Computed values

Within r²SCAN+D3(BJ)-ATM, trigonal HfTi<sub>2</sub>SiC<sub>4</sub> (P3m1, #156) (-0.8% (0001) biaxial strain) is found to have a frequency of the lowest Γ-point optical mode (negative values denote imaginary frequencies) of 70.24 cm^-1.
tetragonal Fr<sub>5</sub>CuO<sub>2</sub>Te (P4/mmm, #123) (-3% biaxial strain in (110), no Poisson relaxation) was studied in HSE, where its frequency of the lowest Γ-point optical mode (negative values denote imaginary frequencies) equals 26.28 cm^-1.